{"formula": "Hf₂CN₄", "sg": "P-3m1, trigonal", "case": "Al incorporated on the Hf sublattice (AlHf), equilibrated with the crystal's decomposition phases", "xc": "r2SCAN with HSE06 band edges", "formation energy for EF in the middle of the band gap [eV]": 1.36}
{"formula": "cubic GeV₄S₈", "xc": "DFT (r2SCAN)", "Pugh's ratio B/G": 1.38, "speed of sound (longitudinal) [km/s]": 5.76, "transverse elastic wave velocity vt [km/s]": 3.50, "average sound velocity [km/s]": 3.86, "Debye temperature TD [K]": 438, "minimum lattice thermal conductivity κ_min [W m-1 K-1]": 1.0}
{"formula": "ZrMg₄", "sg": "I4/mmm, tetragonal", "xc": "DFT (r2SCAN)", "average Bader charge of Mg [e]": 0.37, "average Bader charge of Zr [e]": -1.50}
{"formula": "AlCr₃FeMgO₈", "sg": "R3m, rhombohedral", "case": "neutral H at an interstitial site (Hᵢ), 28-site supercell", "xc": "DFT-PBEsol", "remark": "not the ground state", "average DOS within approximately ±0.4 eV of the Fermi level [states/eV per atom]": 0.222, "degree of spin polarisation around EF [%]": -97.47, "total magnetic moment per cell [μ_B]": 25, "maximum atom-resolved spin moment [μ_B]": 3.199}
{"formula": "Ru3IrO8", "sg": "Immm", "case": "Ru 3d core level, reference: ruthenium, in space group 194", "xc": "DFT (r2SCAN)", "core-level binding energy referenced to the Fermi level [eV]": 280.65, "core-level binding energy shift [eV]": 0.65, "initial-state core-level shift [eV]": 0.64, "BE shift due to core-hole screening [eV]": 0.01}
{"formula": "(-111) PtNi₇Si₈ surface", "sg": "P-1, triclinic", "case": "outermost layer 2 Si, subsurface 2 Ni and Ni₂Si₂", "xc": "DFT (r2SCAN)", "vacuum work function [eV]": 4.7}
{"formula": "Be₂MgTe₃", "sg": "Cc, monoclinic", "case": "temperature: 300", "xc": "r2SCAN+rVV10", "highest principal lattice thermal conductivity (LTC) at 300 K from an r2SCAN phonon BTE calculation [W m-1 K-1]": 15.95, "isotropic average of the lattice thermal conductivity tensor at 300 K without isotopic disorder (phonon Boltzmann equation, r2SCAN meta-GGA) [W m-1 K-1]": 17.51, "proportion of heat-carrying phonon scattering due to four-phonon interactions in an r2SCAN BTE calculation at 300 K [%]": 10.4, "thermal-conductivity-weighted median phonon mean free path at 300 K from r2SCAN BTE calculations [nm]": 129.5, "lattice thermal conductivity along the a axis at 300 K from the Boltzmann transport equation with r2SCAN [W m-1 K-1]": 15.94, "b-axis lattice thermal conductivity at 300 K from the Boltzmann transport equation with r2SCAN [W m-1 K-1]": 14.81}
{"formula": "NiPb₂LiO₆", "sg": "P1, triclinic", "xc": "r2SCAN+U", "distance between the nearest nickel and oxygen atoms [angstrom]": 1.89, "distance between the nearest lithium and oxygen atoms [angstrom]": 1.96, "distance between the nearest lead and oxygen atoms [angstrom]": 2.10}
{"formula": "Ga₄CdSb₄Se", "sg": "R3m, rhombohedral", "xc": "HSE06 + SOC", "intrinsic Seebeck coefficient at 300 K [μV K⁻¹]": -514, "intrinsic Seebeck coefficient at 600 K [μV K⁻¹]": -309, "intrinsic Seebeck coefficient at 900 K [μV K⁻¹]": -254}
{"formula": "Fe₂CaSi₂", "sg": "I4/mmm, tetragonal", "xc": "DFT (r2SCAN)", "average Bader charge of Ca [e]": 1.36, "average Bader charge of Fe [e]": 0.00, "average Bader charge of Si [e]": -0.68}
{"formula": "amorphous SiYAlOx (Si:Y:Al = 65:24:11)", "xc": "r2SCAN+rVV10", "remark": "a learned potential made the glass", "κ_min (Cahill-Pohl, 300 K) [W m-1 K-1]": 1.0, "Cahill-Pohl minimum thermal conductivity at high temperature [W m-1 K-1]": 1.2, "vL [km/s]": 5.59, "shear wave velocity [km/s]": 3.15}
{"formula": "DyH₂(110)/hexagonal GaN(11-20) interface, coincidence cell 3", "xc": "r2SCAN+rVV10 with HSE06 band edges", "remark": "this method failed a lab check: a barrier's change between two metals on one substrate; 4f levels left out", "electron barrier height [eV]": 0.752, "hole barrier height [eV]": 2.45}
{"formula": "Sn₂SiF₈", "sg": "C2/m, monoclinic", "xc": "r2SCAN+rVV10", "Sn-site Vzz [×10²¹ V/m²]": -23.8, "EFG asymmetry (Sn)": 0.22, "Si-site Vzz [×10²¹ V/m²]": -0.86, "EFG asymmetry (Si)": 0.12}
{"formula": "Zn₂HgMgSe₄", "sg": "I-42m, tetragonal", "case": "holes", "xc": "HSE06 + SOC", "maximum power factor per unit relaxation time (PF/τ) for Seebeck magnitudes ≥ 100 μV/K at 600 K [×10¹⁰ W/(m K² s)]": 27}
{"formula": "CaLu2O4", "sg": "Fd-3m", "xc": "DFT (r2SCAN)", "ε(0)": 13}
{"formula": "In₃CuNi₂Mg₃", "sg": "P-62m, hexagonal", "xc": "DFT (r2SCAN)", "enthalpy of formation [eV per atom]": -0.1}
{"formula": "Y4MgS7", "sg": "Cm", "case": "at 300 K", "xc": "DFT (r2SCAN)", "constant-volume volumetric heat capacity ρc_v [MJ/(m³ K)]": 1.72, "100 × F_cubic/F_harmonic at classical thermal displacements": 18}
{"formula": "AuCuLa", "sg": "P-6m2, hexagonal", "xc": "DFT (r2SCAN)", "remark": "metallic, and in good metals electrons carry most of the heat", "Pugh's ratio B/G": 4.34, "speed of sound (longitudinal) [km/s]": 3.30, "transverse elastic wave velocity vt [km/s]": 1.39, "average sound velocity [km/s]": 1.57, "Debye temperature TD [K]": 165, "minimum lattice thermal conductivity κ_min [W m-1 K-1]": 0.42}
{"formula": "C₂₁H₁₄BrNO", "sg": "P-1, triclinic", "xc": "r2SCAN+rVV10", "N 2p electron count per atom (filled states)": 3.6, "centroid of the occupied N 2p PDOS (E_VBM = 0) [eV]": -3.74, "Br 4p electron count per atom (filled states)": 5.0, "centroid of the occupied Br 4p PDOS (E_VBM = 0) [eV]": -3.29}
{"formula": "InScSr₂Te₅", "sg": "Cmc2₁, orthorhombic", "xc": "r2SCAN+rVV10", "Sc-site Vzz [×10²¹ V/m²]": 0.60, "EFG asymmetry (Sc)": 0.48, "size of the Sc NMR quadrupolar coupling CQ [MHz]": 3.20, "highest ν_NQR(Sc) [MHz]": 0.668, "In-site Vzz [×10²¹ V/m²]": 9.50, "EFG asymmetry (In)": 0.84}
{"formula": "Li4CoMnO6", "sg": "C2", "xc": "hybrid DFT (HSE06)", "theoretical bandgap [eV]": 3.0}
{"formula": "PbCdS₂", "sg": "P4/mmm, tetragonal", "xc": "vdW-DF-cx", "lowest optical phonon frequency at Γ (imaginary shown as negative) [cm⁻¹]": 37.05}
{"formula": "Bi₂In₃Ba₂", "sg": "C2/m, monoclinic", "xc": "r2SCAN+rVV10", "position of the reflectivity dip [nm]": 580, "reflectance at the local minimum of the reflection spectrum [%]": 47}
{"formula": "MgSnN2", "sg": "P3m1", "xc": "DFT (LDA)", "lowest optical phonon frequency at Γ (imaginary shown as negative) [cm⁻¹]": 128.1}
{"formula": "GaN₁₋ₓSbₓ (x = 0.022)", "sg": "F-43m, cubic", "case": "substitutionally disordered alloy", "xc": "DFT (r2SCAN)", "alloy formation energy relative to the end members [meV/atom]": 58.4, "regular-solution interaction parameter [eV per shared site]": 5.380, "ρ [g cm⁻³]": 6.14, "excess volume relative to Vegard's law [%]": -0.1}
{"formula": "AsPO₅", "sg": "C2/c, monoclinic", "xc": "DFT (r2SCAN)", "m*_DOS (electrons) [m0]": 0.80, "effective density of states for electrons at T = 300 K [cm⁻³]": 1.8e+19, "energy of the next conduction band above the lowest one [eV]": 2.18, "hole effective mass [m0]": 3.8, "hole density-of-states effective mass [m0]": 4.7, "valence band effective density of states Nv at 300 K [cm⁻³]": 2.6e+20}
{"formula": "LiBiMo2O8", "sg": "I-4", "xc": "DFT (r2SCAN)", "size of the Bi NMR quadrupolar coupling CQ [MHz]": 19.9, "highest ν_NQR(Bi) [MHz]": 3.31}
{"formula": "V2MoO8", "sg": "Cmm2", "case": "+1% uniaxial strain along [100]", "xc": "DFT (r2SCAN)", "lowest optical phonon frequency at Γ (imaginary shown as negative) [cm⁻¹]": -177.4, "mean high-frequency relative permittivity": 5.712, "directionally averaged long-wavelength refractive index": 2.390}
{"formula": "Zn₂SiO₄(11-20)/RbH(110) interface", "xc": "r2SCAN+rVV10", "work of separation per unit area [J/m²]": 1.46, "smallest cross-interface atomic separation [angstrom]": 1.59, "interface dipole potential step ΔV [eV]": 2.36}
{"formula": "SnCaK₂O₄", "sg": "P2/m, monoclinic", "xc": "hybrid DFT (HSE06)", "theoretical smallest direct gap [eV]": 3.660}
{"formula": "SiSn", "sg": "P-6m2, hexagonal", "case": "+1.6% (0001) biaxial strain", "xc": "B3PW91", "volume [A^3/atom]": 28}
{"formula": "BeLi₂Br₄", "sg": "I-42m, tetragonal", "xc": "r2SCAN+rVV10", "distance between the nearest beryllium and bromine atoms [angstrom]": 2.20, "distance between the nearest lithium and bromine atoms [angstrom]": 2.53}